Calculated properties

- Cu2SiS3 in No. 43: DFT-r2SCAN linear pressure coefficient of E_g 58.6 meV/GPa, theoretical volumetric deformation potential of the energy gap -5.17 eV, theoretical change in the smallest direct energy gap per unit volumetric strain -5.17 eV, bulk modulus 88.3 GPa
- Zr3PdAl3Ge2 in No. 189: DFT-r2SCAN Drude plasma energy ħΩ_p 2.60 eV, v_F,rms 2.92 ×10⁵ m/s, interconnect figure of merit ρλ 25.0 ×10⁻¹⁶ Ω m², plasma frequency along the direction where it is lowest 2.14 eV, maximum plasma frequency 2.80 eV, electrical resistivity times electron mean free path (ρ·λ) for transport along the best axis 23.2 ×10⁻¹⁶ Ω m²
- BaCaMgAsP in Cmc21, Li on Mg's site: DFT-HSE06 trap level E_t − E_v (0/-) 0.02 eV, trap depth E_c − E_t (0/-) 1.29 eV
- La5AgTe8 in No. 82: r2SCAN and r2SCAN+rVV10 (remark: has imaginary modes) ε_∞ 11.0, index of refraction 3.31, n_max − n_min 0.060, below-gap reflectance 0.287, electronic contribution to the polarizability 81.9 Å³ per formula unit, highest polar LO phonon frequency 165 cm-1